rev-vdW-DF2 predicts that Nb2Pt2S4Te3Se in P1 (remark: doubtful: it relaxed to a cell whose proportions differ from the given one's by over 8%) has a unit cell volume (12 atoms) of 264.0 Å³. LDA predicts that SrCaTi2O6 in I-42m has a unit cell volume (20 atoms) of 222.6 Å³ and a volume per atom of 11.13 Å³. PET-OMat-S+D3(BJ) (machine-learned potential) predicts that GeH3Cl in Cmc2_1 has a unit cell volume (20 atoms) of 315.9 Å³. r2SCAN predicts that Sc6RhSe2 in P-62m has a unit cell volume of 180.0 Å³, a number of formula units Z of 1 and a volume per atom of 20.00 Å³.